Calculated properties

Calculations on YC2 (Fmmm) with rMS-RPBEl yield a cell volume V (12 atoms) of 169.5 Å³ and a volume per atom of 14.12 Å³.
With r²SCAN+rVV10, we obtain for Zr2Se2S (C2/m) a cell volume V of 438.6 Å³ and a number of formula units Z of 4.
With DFT (r2SCAN), we obtain for Tl6Pd (P4/mmm) a cell volume V of 195.9 Å³ and a number of formula units Z of 1.
With PET-MAD-S 1.6 (machine-learned potential), we obtain for perovskite TiLaO3 (Pnma) a cell volume V (Z = 4) of 245.5 Å³.
With r²SCAN+U, we obtain for Sr2GeO4 (I4/mmm) a cell volume V of 181.6 Å³ and a number of atoms in the cell of 14.
Calculations on Ga4Zr3Lu2 (Cmcm) with DFT (r2SCAN) yield a cell volume V of 734.8 Å³ and a number of formula units Z of 4.
With r²SCAN+rVV10, we obtain for beta-Li2SO4 (P21/c) a cell volume V (28 atoms) of 319.8 Å³ and a volume per atom of 11.42 Å³.
With hybrid DFT (HSE06), we obtain for WNb7 (I4/mmm) a cell volume V of 280.0 Å³, a number of atoms in the cell of 16 and a volume per atom of 17.50 Å³.
Calculations on AlInN2 (R3m) with hybrid DFT (HSE06) yield a cell volume V (hexagonal axes) of 308.7 Å³ and a number of formula units Z of 6.
With PBE+D3, we obtain for CaFe2O4-type In2SrO4 a cell volume V of 376.9 Å³, a number of formula units Z of 4 and a volume per atom of 13.46 Å³.
With DFT (r2SCAN), we obtain for Pb3Pd12Hf (P4/mmm) a cell volume V (16 atoms) of 265.6 Å³ and a volume per atom of 16.60 Å³.
Calculations on Sn (Pm-3m) with DFT (PBE) (remark: doubtful) yield a cell volume V of 29.34 Å³ and a number of atoms in the cell of 1.
With DFT (r2SCAN), we obtain for LaAgW2O8 (I-4) a cell volume V (Z = 2) of 337.1 Å³.
Calculations on BN (P-6m2) with r²SCAN+rVV10 yield a cell volume V of 34.96 Å³, a number of atoms in the cell of 4 and a volume per atom of 8.741 Å³.
Calculations on WMgPb2O6 (Fm-3m) with DFT (r2SCAN) yield a cell volume V (40 atoms) of 506.4 Å³ and a volume per atom of 12.66 Å³.
Calculations on PtCoMn (Imm2) with DFT (r2SCAN) yield a cell volume V of 82.14 Å³ and a number of formula units Z of 2.
Calculations on CaCdPH (P63mc) with DFT (PBEsol) yield a cell volume V of 146.5 Å³ and a number of atoms in the cell of 8.
Calculations on Cu2Y2Sr2O7 (Ima2) with r²SCAN+U yield a cell volume V (Z = 4) of 705.6 Å³.
With PET-MAD-S 1.6 (machine-learned potential), we obtain for Ag5In3S4 (Cm) (remark: doubtful: it relaxed to a cell whose proportions differ from the given one's by over 8%) a cell volume V of 620.3 Å³ and a number of atoms in the cell of 24.
With r²SCAN+rVV10, we obtain for C17H14O6 (P-1) a cell volume V of 663.8 Å³ and a number of formula units Z of 2.
Calculations on Li4Si2PN3 (Amm2) with vdW-DF-cx yield a cell volume V of 343.5 Å³ and a number of formula units Z of 2.
Calculations on TlCsSe2 (I4/mcm) with r²SCAN+rVV10 yield a cell volume V of 534.4 Å³, a number of formula units Z of 4 and a volume per atom of 33.40 Å³.
With DFT (r2SCAN), we obtain for NiNb4As (P4/mcc) a cell volume V of 195.7 Å³ and a number of formula units Z of 2.
With DFT (r2SCAN), we obtain for α-cristobalite AlPO4 a cell volume V (24 atoms) of 351.6 Å³.
With WC, we obtain for Al4NiAgRu2 (P4mm) a cell volume V of 109.7 Å³ and a number of atoms in the cell of 8.
With DFT (PBE), we obtain for Si2C2O (R-3m) a cell volume V (hexagonal axes) of 154.3 Å³ and a number of atoms in the cell of 15.
Calculations on BiAu3S3 (P-3m1) with r²SCAN+D4 yield a cell volume V of 374.6 Å³ and a number of atoms in the cell of 14.
Calculations on In2Ga2P3As (Fmm2) with DFT (PBEsol) yield a cell volume V (32 atoms) of 744.7 Å³.
Calculations on KBrCl2 (P63/mmc) with PET-MAD-S 1.6 (machine-learned potential) yield a cell volume V of 320.9 Å³, a number of formula units Z of 2 and a volume per atom of 40.12 Å³.
Calculations on ordered Rb0.5Na0.5SnAs (P3m1) with r²SCAN+rVV10 yield a cell volume V (6 atoms) of 178.9 Å³.
Calculations on CS2 (Cmce) with PET-OMAD-S+D3(BJ) (machine-learned potential) (remark: doubtful: it relaxed to a cell whose proportions differ from the given one's by over 8%) yield a cell volume V (Z = 4) of 271.8 Å³.
With r²SCAN+rVV10, we obtain for InZn2Li4SbS8 (P2) a cell volume V (Z = 1) of 336.2 Å³ and a volume per atom of 21.01 Å³.